Calculated properties

Task: estimate the DFT-r2SCAN result for Sc2SbP (P63/mmc, no. 194).
Answer: volume of the unit cell 176.1 Å³ and number of formula units Z 2

Task: estimate the DFT-r2SCAN result for HfZr2 (P6/mmm, no. 191).
Answer: volume of the unit cell (3 atoms) 67.93 Å³

Task: estimate the HSEsol result for Cs2AgInCl6 double perovskite (Fm-3m).
Answer: volume of the unit cell 1124 Å³ and number of formula units Z 4

Task: estimate the DFT-PBEsol result for B3NPAs (Cm, no. 8).
Answer: volume of the unit cell 129.8 Å³ and number of atoms in the cell 12